Ca$_2$LaAg$_2$Sn$_2$ [R$\bar{3}$m]
functional: r2SCAN
absorption cross section per particle volume (C$_{abs}$/V) for a small sphere immersed in water, 400 to 700 nm: 17 μm²/μm³
absorption cross section per particle volume (C$_{abs}$/V) for a small sphere immersed in water, 700 to 1350 nm: 4.2 μm²/μm³

Sr3Pt8Ga [R3m]
functional: r2SCAN
absorption cross section per particle volume (C$_{abs}$/V) for a small sphere immersed in water, 400 to 700 nm: 15 μm²/μm³
absorption cross section per particle volume (C$_{abs}$/V) for a small sphere immersed in water, 700 to 1350 nm: 5.4 μm²/μm³

Y$_3$Ni$_4$In$_4$ [Immm]
functional: r2SCAN
absorption cross section per particle volume (C$_{abs}$/V) for a small sphere immersed in water, 400 to 700 nm: 17 μm²/μm³
absorption cross section per particle volume (C$_{abs}$/V) for a small sphere immersed in water, 700 to 1350 nm: 6.0 μm²/μm³

Mg$_5$Au$_4$Sn [P4/mmm]
functional: r2SCAN
absorption cross section per particle volume (C$_{abs}$/V) for a small sphere immersed in water, 400 to 700 nm: 10 μm²/μm³
absorption cross section per particle volume (C$_{abs}$/V) for a small sphere immersed in water, 700 to 1350 nm: 1.4 μm²/μm³

Hf$_2$PdAl$_8$ [P4/mmm]
functional: r2SCAN
absorption cross section per particle volume (C$_{abs}$/V) for a small sphere immersed in water, 400 to 700 nm: 13 μm²/μm³
absorption cross section per particle volume (C$_{abs}$/V) for a small sphere immersed in water, 700 to 1350 nm: 5.1 μm²/μm³

Y$_2$Au$_2$In$_3$ [C2/m]
functional: r2SCAN
absorption cross section per particle volume (C$_{abs}$/V) for a small sphere immersed in water, 400 to 700 nm: 18 μm²/μm³
absorption cross section per particle volume (C$_{abs}$/V) for a small sphere immersed in water, 700 to 1350 nm: 4.5 μm²/μm³

Y$_2$Ga$_8$Al [P4/mmm]
functional: r2SCAN
absorption cross section per particle volume (C$_{abs}$/V) for a small sphere immersed in water, 400 to 700 nm: 9.8 μm²/μm³
absorption cross section per particle volume (C$_{abs}$/V) for a small sphere immersed in water, 700 to 1350 nm: 2.6 μm²/μm³

Au$_2$CuGe [P4/mmm]
functional: r2SCAN
absorption cross section per particle volume (C$_{abs}$/V) for a small sphere immersed in water, 400 to 700 nm: 14 μm²/μm³
absorption cross section per particle volume (C$_{abs}$/V) for a small sphere immersed in water, 700 to 1350 nm: 3.6 μm²/μm³

Sc$_4$ZnGaAl$_2$ [R$\bar{3}$m]
functional: r2SCAN
absorption cross section per particle volume (C$_{abs}$/V) for a small sphere immersed in water, 400 to 700 nm: 14 μm²/μm³
absorption cross section per particle volume (C$_{abs}$/V) for a small sphere immersed in water, 700 to 1350 nm: 2.8 μm²/μm³

LaTe$_2$S [Cmcm]
functional: r2SCAN+rVV10
absorption cross section per particle volume (C$_{abs}$/V) for a small sphere immersed in water, 400 to 700 nm: 33 μm²/μm³
absorption cross section per particle volume (C$_{abs}$/V) for a small sphere immersed in water, 700 to 1350 nm: 1.1 μm²/μm³

A15 Nb$_3$Si [Pm$\bar{3}$n]
functional: r2SCAN
absorption cross section per particle volume (C$_{abs}$/V) for a small sphere immersed in water, 400 to 700 nm: 11 μm²/μm³
absorption cross section per particle volume (C$_{abs}$/V) for a small sphere immersed in water, 700 to 1350 nm: 3.8 μm²/μm³

LaYNiPd [Amm2]
functional: r2SCAN
absorption cross section per particle volume (C$_{abs}$/V) for a small sphere immersed in water, 400 to 700 nm: 18 μm²/μm³
absorption cross section per particle volume (C$_{abs}$/V) for a small sphere immersed in water, 700 to 1350 nm: 6.6 μm²/μm³

Sc$_2$GaSb [Cmcm]
functional: r2SCAN
absorption cross section per particle volume (C$_{abs}$/V) for a small sphere immersed in water, 400 to 700 nm: 15 μm²/μm³
absorption cross section per particle volume (C$_{abs}$/V) for a small sphere immersed in water, 700 to 1350 nm: 5.5 μm²/μm³

Ta$_6$NiSn$_2$ [P$\bar{6}$2m]
functional: r2SCAN
absorption cross section per particle volume (C$_{abs}$/V) for a small sphere immersed in water, 400 to 700 nm: 12 μm²/μm³
absorption cross section per particle volume (C$_{abs}$/V) for a small sphere immersed in water, 700 to 1350 nm: 3.9 μm²/μm³

Y$_4$PdGe$_3$ [Pmm2]
functional: r2SCAN
absorption cross section per particle volume (C$_{abs}$/V) for a small sphere immersed in water, 400 to 700 nm: 17 μm²/μm³
absorption cross section per particle volume (C$_{abs}$/V) for a small sphere immersed in water, 700 to 1350 nm: 6.6 μm²/μm³

LaPt$_4$GaAl$_2$ [R$\bar{3}$m]
functional: r2SCAN
absorption cross section per particle volume (C$_{abs}$/V) for a small sphere immersed in water, 400 to 700 nm: 22 μm²/μm³
absorption cross section per particle volume (C$_{abs}$/V) for a small sphere immersed in water, 700 to 1350 nm: 3.6 μm²/μm³